Computed values

formula; space group; case; method; result; experiment
Hf4NbC4; I4/m; -; Eliashberg theory (on r²SCAN's linear response, with PBEsol's spin-orbit correction); "r2SCAN electronic specific heat coefficient γ, including any spin-orbit correction 16.66 mJ/(mol K²); anisotropic Eliashberg Tc (r2SCAN, with any spin-orbit correction) 4.0 K; electron-phonon coupling constant 0.56; superconducting transition temperature from isotropic Eliashberg theory 3.2 K; r2SCAN pairing gap variation over the Fermi surface, with spin-orbit correction if any 81 %; clean-limit London penetration depth (r2SCAN, with any spin-orbit correction) 65 nm"; -
Mg2Zr4O; C2/m; -; r²SCAN with the coupling to phonons; r2SCAN electronic specific heat coefficient γ, including any spin-orbit correction 19.24 mJ/(mol K²); -
Sc4O3; Cmmm; spin-orbit: if heavy; r²SCAN with the coupling to phonons; r2SCAN electronic specific heat coefficient γ, including any spin-orbit correction 14.92 mJ/(mol K²); -
Zr3ON; R-3; -; r²SCAN with the coupling to phonons; r2SCAN electronic specific heat coefficient γ, including any spin-orbit correction 9.98 mJ/(mol K²); -
Y3InN3; P4/mmm; spin-orbit: if heavy; r²SCAN with the coupling to phonons; r2SCAN electronic specific heat coefficient γ, including any spin-orbit correction 4.53 mJ/(mol K²); -
NiPdSi2; Pmc21; -; r²SCAN with the coupling to phonons; r2SCAN electronic specific heat coefficient γ, including any spin-orbit correction 3.06 mJ/(mol K²); -
eta-AuSn4; Ccce; -; Eliashberg theory (on r²SCAN's linear response, with PBEsol's spin-orbit correction); "r2SCAN electronic specific heat coefficient γ, including any spin-orbit correction 9.05 mJ/(mol K²); anisotropic Eliashberg Tc (r2SCAN, with any spin-orbit correction) 3.0 K; electron-phonon coupling constant 0.80; superconducting transition temperature from isotropic Eliashberg theory 2.9 K; r2SCAN pairing gap variation over the Fermi surface, with spin-orbit correction if any 24 %; clean-limit London penetration depth (r2SCAN, with any spin-orbit correction) 52 nm"; AuSn4 (orthorhombic, Aea2): superconducting temperature = 2.38 K